S₂N₂ in P2₁/c, No. 14 was studied in HSE06+D3, where its energy of formation equals 0.74 eV per atom. In experiments on S2N2 (P21/c), the formation enthalpy is 460 kJ/mol for S4N4 (monoclinic, 298 K).